Compound	Symmetry	Functional	Unit cell volume [Å³]	Number of formula units Z
MnCuSn	P63mc	r2SCAN meta-GGA	106.3	2